DFT results

Within r2SCAN with HSE06 band edges, N_O in tetragonal Ba2FO3Sc [I4mm] (lattice site 2a (0 0 0.48), growth environment most favourable for its incorporation) is found to have a formation energy (charge +1, Fermi level at VBM) of 0.56 eV, a formation energy (charge 0, Fermi level at VBM) of 1.82 eV and a formation energy (charge -1, Fermi level at VBM) of 4.15 eV.
O_i in monoclinic Bi2MgO4 [C2/m] (at the chemical potential limit most favorable to the defect) was studied in r2SCAN with HSE06 band edges, where its formation energy (charge +3, Fermi level at VBM) equals -0.25 eV, its formation energy (charge +2, Fermi level at VBM) equals 0.26 eV, its formation energy (charge +1, Fermi level at VBM) equals 1.39 eV, its formation energy (charge 0, Fermi level at VBM) equals 2.30 eV and its formation energy (charge -1, Fermi level at VBM) equals 3.57 eV.
Within r2SCAN with HSE06 band edges, As_Se in orthorhombic B2BaSe6 [Cmce] (16g (0.21, 0.19, 0.59), in the defect's most favourable growth limit) is found to have a formation energy (charge +1, Fermi level at VBM) of 0.66 eV, a formation energy (charge 0, Fermi level at VBM) of 1.40 eV and a formation energy (charge -1, Fermi level at VBM) of 2.55 eV.
Within r2SCAN with HSE06 band edges, V_Si in orthorhombic Cu2MgS2Se2Si [Fmm2] (at the chemical potential limit most favorable to the defect) is found to have a formation energy (charge -4, Fermi level at VBM) of 9.79 eV.
N_Te in monoclinic Cu2GeHgSe2Te2 [C2] (at the chemical potential limit most favorable to the defect) was studied in r2SCAN+rVV10 with HSE06 band edges, where its formation energy (charge 0, Fermi level at VBM) equals 3.07 eV and its formation energy (charge -1, Fermi level at VBM) equals 3.13 eV.
Within r2SCAN with HSE06 band edges, O vacancy in Ba2YTaO6 [Fm-3m] (in the growth that favours it most) (remark: further charges may be stable; The perfect crystal gains by a distortion that a defect or a carrier set off in another calculation, so it is probably unstable at 0 K, and these numbers are for the undistorted form) is found to have a formation energy (charge +2, Fermi level at VBM) of -6.17 eV, a formation energy (charge +1, Fermi level at VBM) of -2.83 eV and a formation energy (charge 0, Fermi level at VBM) of 1.35 eV.
Within r2SCAN with HSE06 band edges, Mg_Tm in orthorhombic B5O12Tm3 [Pmna] (Wyckoff 8i, x = 0.14, y = -0.0, z = 0.31, growth conditions giving the defect its lowest formation energy) (remark: further charges may be stable) is found to have a formation energy (charge 0, Fermi level at VBM) of 1.16 eV and a formation energy (charge -1, Fermi level at VBM) of 2.59 eV.
Si_Al in orthorhombic Al4CaS7 [Pmn21] (4b site (0.12, 0.65, 0.22), under growth conditions most favorable to the defect) was studied in r2SCAN with HSE06 band edges, where its formation energy (charge +1, Fermi level at VBM) equals -1.92 eV, its formation energy (charge 0, Fermi level at VBM) equals 1.68 eV and its formation energy (charge -1, Fermi level at VBM) equals 4.71 eV.
Within r2SCAN with HSE06 band edges, Zr_Sc in double perovskite Ca2O6SbSc (at the chemical potential limit most favorable to the defect) is found to have a formation energy (charge +1, Fermi level at VBM) of -3.33 eV and a formation energy (charge -1, Fermi level at VBM) of 6.43 eV.
Within r2SCAN with HSE06 band edges, F_S in trigonal HgMgS2 [P3m1] (1b site at fractional coordinates 1/3, 2/3, 0.1, optimal growth conditions for forming this defect) is found to have a formation energy (charge +1, Fermi level at VBM) of 0.39 eV and a formation energy (charge -1, Fermi level at VBM) of 3.36 eV.
Within r2SCAN with HSE06 band edges, Cl_S in orthorhombic B4CaS7 [Pmn21] (4b site (0.12, 0.33, 0.47), under growth conditions most favorable to the defect) is found to have a formation energy (charge +1, Fermi level at VBM) of -0.07 eV, a formation energy (charge 0, Fermi level at VBM) of 2.62 eV and a formation energy (charge -1, Fermi level at VBM) of 5.61 eV.
Within r2SCAN+rVV10 with HSE06 band edges, Se_P in orthorhombic silicon phosphide [Cmc21] (lattice site 4a (0 0.0 0.64), growth environment most favourable for its incorporation) (remark: further charges may be stable) is found to have a formation energy (charge +1, Fermi level at VBM) of -0.15 eV, a formation energy (charge 0, Fermi level at VBM) of 1.53 eV and a formation energy (charge -1, Fermi level at VBM) of 3.03 eV.
La vacancy in LaMg3Bi3 [R-3] (in the growth that favours it most) was studied in r2SCAN+rVV10 with HSE06 band edges, where its formation energy (charge +1, Fermi level at VBM) equals 2.73 eV, its formation energy (charge 0, Fermi level at VBM) equals 2.28 eV, its formation energy (charge -1, Fermi level at VBM) equals 2.29 eV, its formation energy (charge -2, Fermi level at VBM) equals 2.34 eV and its formation energy (charge -3, Fermi level at VBM) equals 2.45 eV.
Within r2SCAN with HSE06 band edges, Al_Mg in rhombohedral HgMgO2 [R-3m] (Δμ from equilibrium with the host's decomposition products) (remark: further charges may be stable) is found to have a formation energy (charge +1, Fermi level at VBM) of -1.45 eV.
Within r2SCAN with HSE06 band edges, V_K in hexagonal Ag5KS3 [P-62c] (lattice site 2a (0 0 0), growth environment most favourable for its incorporation) is found to have a formation energy (charge 0, Fermi level at VBM) of 0.96 eV and a formation energy (charge -1, Fermi level at VBM) of 1.10 eV.
Within r2SCAN with HSE06 band edges, V_Y in trigonal O4Rb2TbY [P-3m1] (at the chemical potential limit most favorable to the defect) is found to have a formation energy (charge +3, Fermi level at VBM) of 3.62 eV, a formation energy (charge +1, Fermi level at VBM) of 4.21 eV, a formation energy (charge -2, Fermi level at VBM) of 7.65 eV and a formation energy (charge -3, Fermi level at VBM) of 10.11 eV.
Ag on In's site in chalcopyrite AgInS2 [I-42d] (in the growth that favours it most) was studied in r2SCAN with HSE06 band edges (remark: further charges may be stable), where its formation energy (charge +2, Fermi level at VBM) equals 2.24 eV, its formation energy (charge +1, Fermi level at VBM) equals 1.27 eV, its formation energy (charge -1, Fermi level at VBM) equals 1.89 eV and its formation energy (charge -2, Fermi level at VBM) equals 3.07 eV.
Within r2SCAN with HSE06 band edges, Mg_La in orthorhombic InLaO4Sr [Pca21] (at the chemical potential limit most favorable to the defect) is found to have a formation energy (charge +1, Fermi level at VBM) of 1.90 eV, a formation energy (charge 0, Fermi level at VBM) of 2.16 eV and a formation energy (charge -1, Fermi level at VBM) of 3.20 eV.
Within r2SCAN with HSE06 band edges, Ta on Ge's site in zinc-blende GeSi [F-43m] (in the growth that favours it most) is found to have a formation energy (charge +1, Fermi level at VBM) of 4.48 eV, a formation energy (charge 0, Fermi level at VBM) of 4.67 eV, a formation energy (charge -1, Fermi level at VBM) of 5.21 eV and a formation energy (charge -2, Fermi level at VBM) of 6.85 eV.
Within r2SCAN+rVV10 with HSE06 band edges, C_O in O1-nickel dioxide [P-3m1] (Δμ from equilibrium with the host's decomposition products) (remark: further charges may be stable) is found to have a formation energy (charge 0, Fermi level at VBM) of 9.75 eV, a formation energy (charge -1, Fermi level at VBM) of 11.56 eV and a formation energy (charge -2, Fermi level at VBM) of 14.81 eV.
O_i in rhodium(III) oxide(II) (at the chemical potential limit most favorable to the defect) was studied in r2SCAN with HSE06 band edges, where its formation energy (charge +2, Fermi level at VBM) equals 2.86 eV, its formation energy (charge +1, Fermi level at VBM) equals 3.79 eV, its formation energy (charge 0, Fermi level at VBM) equals 4.40 eV, its formation energy (charge -1, Fermi level at VBM) equals 6.86 eV and its formation energy (charge -2, Fermi level at VBM) equals 9.12 eV.
Within r2SCAN with HSE06 band edges, Zr_i in tetragonal Hf3O8Zr [I-42m] (at the chemical potential limit most favorable to the defect) (remark: further charges may be stable) is found to have a formation energy (charge +1, Fermi level at VBM) of -0.23 eV and a formation energy (charge 0, Fermi level at VBM) of 4.22 eV.
Within r2SCAN with HSE06 band edges, V_Se in tetragonal S4SeZn5 [I-4m2] (at the chemical potential limit most favorable to the defect) is found to have a formation energy (charge +2, Fermi level at VBM) of -0.91 eV, a formation energy (charge +1, Fermi level at VBM) of 0.91 eV, a formation energy (charge 0, Fermi level at VBM) of 2.00 eV, a formation energy (charge -1, Fermi level at VBM) of 4.44 eV and a formation energy (charge -2, Fermi level at VBM) of 6.99 eV.
Zn_i in orthorhombic zinc selenite [Pnma] (at the chemical potential limit most favorable to the defect) was studied in r2SCAN with HSE06 band edges (remark: further charges may be stable), where its formation energy (charge +1, Fermi level at VBM) equals 2.16 eV and its formation energy (charge 0, Fermi level at VBM) equals 5.42 eV.